DFT results

K4Pt2S2TeSe (Cm); HSE06 hybrid DFT; unit cell volume (20 atoms) 547.5 Å³
Y2HfTi3Ir4 (C222); GGA-PBEsol; volume of the unit cell 387.7 Å³; number of formula units Z 2
MoPtGa (Cmmm); GGA-PBEsol; conventional cell volume (12 atoms) 179.9 Å³
CrCu2 (I4/mmm); GGA-PBEsol; unit cell volume (Z = 2) 73.74 Å³
ScRh2Sn2 (P4/nmm); r2SCAN meta-GGA; conventional cell volume (10 atoms) 199.8 Å³; volume per atom 19.98 Å³
Ga4Sb3P (P-43m); PET-OMAD-S (machine-learned potential); unit cell volume 209.3 Å³; number of formula units Z 1
Ag2Al3 (P-3m1); EAM (force field); conventional cell volume (Z = 1) 96.56 Å³
CMo2 (P-3m1); mBEEF; cell volume V 36.89 Å³; number of formula units Z 1
Ga2Te2S3 (C2/m); DFT-LDA; unit cell volume (14 atoms) 333.9 Å³
Co2GaGe (P4/mmm); r2SCAN meta-GGA; unit cell volume 47.28 Å³; number of atoms in the cell 4
beta-cristobalite SiO2 (I-42d); Vashishta (force field); volume of the conventional unit cell (12 atoms) 174.1 Å³
ordered Hg17.5Cd0.5O19 (P1); HSE06 hybrid DFT; unit-cell volume 1357 Å³; number of atoms in the cell 74; volume per atom 18.34 Å³